First-principles data

Compound & Space group & Case & Method & Remark & Result \\
\hline
Sc6C2I11 & P-1 & - & r²SCAN+rVV10 & - & convex hull distance ΔE$_{hull}$ 0.0 meV/atom; cohesive energy of the solid 4.30 eV/atom; volumetric mass density 4.78 g/cm³; spin-orbit-corrected formation energy per atom -1.298 eV/atom \\
YAg$_{3}$P$_{2}$S$_{8}$ & C2/c, no. 15 & conduction electrons & HSE06 + SOC & - & Seebeck coefficient at 900 K and a carrier concentration of 1e+18 cm⁻³ -700 μV K⁻¹; Seebeck coefficient at 900 K and a carrier concentration of 1e+19 cm⁻³ -502 μV K⁻¹; Seebeck coefficient at 900 K and a carrier concentration of 1e+20 cm⁻³ -305 μV K⁻¹; Seebeck coefficient at 900 K and a carrier concentration of 1e+21 cm⁻³ -114 μV K⁻¹ \\
strontium tungsten oxide (Sr$_{3}$WO$_{6}$) & R$\bar{3}$, no. 148 & substitutional C on the O site, site 18f at 0.03 0.18 0.41 & hybrid DFT (HSE06) & further charges may be stable & (3+/4+) defect level above the top of the valence band 0.66 eV; (3+/4+) defect level below the bottom of the conduction band 4.08 eV; (2+/3+) defect level above the top of the valence band 1.91 eV; (2+/3+) defect level below the bottom of the conduction band 2.82 eV; (+/2+) defect level above the top of the valence band 3.04 eV; (+/2+) defect level below the bottom of the conduction band 1.70 eV \\
cobalt nickel indium antimonide (CoNiInSb) & Pmma, no. 51 & -1.5% biaxial strain in the (100) plane & hybrid DFT (HSE06) & - & calculated electronic band gap 0.00 eV \\